Simulation summary

At the r2SCAN level, Y3Mg3N in Fd-3m, no. 227 shows a DOS(EF) of 0.49 per eV per atom.

According to TM, Al2SnS in I-42d, no. 122 has a calculated bandgap energy of 0.90 eV.

According to HSE06, BaSr2Tl4O9 in R32, no. 155 has a calculated bandgap energy of 1.10 eV.

At the PBEsol level, BaAl2AgGe in I4mm, no. 107 shows a formation energy from the elements of -0.40 eV atom⁻¹.

At the r2SCAN level, β-OsP4 shows an elastic modulus c44 of 158 GPa, an elastic modulus c55 of 158 GPa, an elastic modulus c66 of 153 GPa, an elastic modulus c14 of -8.4 GPa, an elastic modulus c15 of -0.7 GPa and an elastic modulus c16 of 1.0 GPa.

At the r²SCAN+rVV10 level, a Sr(H2PO2)2(110) slab in C2/c, no. 15 (H termination above a half layer of O and P) shows a directionally averaged tensile surface stress of 0.2 N/m.

At the r2SCAN level, Ta3PdAu in I4mm, no. 107 shows a shear modulus μ of 76.3 GPa, an elastic modulus of 204 GPa, a Poisson's coefficient ν of 0.34, a mass per unit volume of 16.4 g/cm^3, a B of 212 GPa and a universal anisotropy of 0.99.

According to r2SCAN, Ti5Pd in P4/mmm, no. 123 (under uniaxial strain of +1.6% in the [001] direction) has a cell volume per atom of 16.8 A^3/atom.

At the r2SCAN level, MnCu4Zn3 in R-3m, no. 166 shows a maximum spin moment within an atomic sphere of 3.87 Bohr magnetons.

At the r2SCAN level, Ba2Hg(BO3)2 in C2/m, no. 12 shows an energy above the convex hull of 18 meV atom⁻¹, a cohesive energy of 5.58 eV atom⁻¹, a mass per unit volume of 6.27 g/cm^3 and an energy of formation including the spin-orbit interaction of -2.489 eV atom⁻¹.

According to r²SCAN+U and HSE06, LiLa4NiO8 in Cmmm, no. 65 has a highest polar longitudinal optical phonon frequency of 725 1/cm.

At the PBEsol level, BaTi2As2O in P4/mmm, no. 123 shows a cell volume per atom of 19.3 A^3/atom.

At the r2SCAN level, IrPtGa2 in P4/mmm shows a Drude plasma frequency of 6.50 eV, an rms band velocity at the Fermi level of 9.72 ×10⁵ m/s, a bulk resistivity × electron mean free path of 12.0 ×10⁻¹⁶ Ω m², a ħω_p,min of 5.49 eV, a largest principal value of ωp of 8.15 eV and a best-axis ρλ of 8.27 ×10⁻¹⁶ Ω m².

At the r2SCAN level, LaSc3S6 in P2_1/m, no. 11 (at T = 300 K) shows a median mean free path of heat carriers of 22 nm, a median heat-carrier speed of 2.8 km/s and a median heat-carrier lifetime of 7.6 ps.

At the r²SCAN+U level, Mn2SnF6 in C2/m shows a mean-field critical temperature of 33 K and a Weiss temperature of -19 K.

At the r2SCAN level, ScMg3 in Fm-3m, no. 225 shows a mean energy for a set of vacant lattice sites of 0.72 eV.

According to r2SCAN, Zr6SbN in R-3, no. 148 has an interband ε2 at 3 eV of 15 and an interband ε2 at 5 eV of 8.2.

At the r2SCAN level, PdIn on GaAs(001) shows an interface energy of 0.91 J m⁻².

At the r²SCAN50 level, Ag2SiSe3 in P2_1/c, no. 14 (under uniaxial strain of -2.4% in the [010] direction) shows a calculated bandgap energy of 4.36 eV.

At the r²SCAN+rVV10 level, palmierite-type Sr3V2O8(0001) on top of monoclinic ScAl3N4(010) [wurtzite (11-20)] shows an ideal work of separation of 1.11 J m⁻², a minimum distance across the interface d_min of 1.90 Å and an interface dipole of -2.59 eV.

At the r²SCAN + spin-orbit coupling level, LiBaVCl6 in P312, no. 149 shows a mL(V) with spins along the c direction of -0.021 Bohr magnetons and an orbital magnetic moment of vanadium with spins along [1 −1 0] of -0.037 Bohr magnetons.

According to r²SCAN shifted to the HSE06 gap, Gd2Ge2O7 in P1, no. 1 has a direct absorption onset at α = 1 μm⁻¹ of 5.70 eV, a calculated absorption onset relative to the band gap of 0.18 eV, a direct absorption onset at α = 10 μm⁻¹ of 6.19 eV, a direct optical absorption coefficient α at λ = 589 nm of 0.00 per μm and an ideal solar cell efficiency for a 0.5 μm thick absorber with direct absorption only of 0.0 %.

At the r2SCAN level, HfZrRh2Sb2 in R3m, no. 160 shows an ε∞ of 14.8, an ionic dielectric constant of 6.30, a refraction index of 3.85, a linear birefringence of 0.003, a reflectance in the transparent region below the gap of 0.346 and an electronic polarisability of 24.3 Å³ per formula unit.

According to r²SCAN+rVV10, La2NiCuBi4 in P-4m2, no. 115 has a density of states at the Fermi level with spin-orbit coupling of 0.48 per eV per atom.